First-principles data

CuAl2-type iron digermanide, Au on the Ge site (Au_Ge), 1-in-16 replacement by PBEsol (remark: doubtful) → M_tot per cell 9.431 Bohr magnetons
chalcopyrite copper gallium telluride [#122], Hf on the Ga site (Hf_Ga), 1-in-8 replacement by PBEsol → M_tot per cell 0.926 Bohr magnetons, maximum atom-resolved spin moment 0.368 Bohr magnetons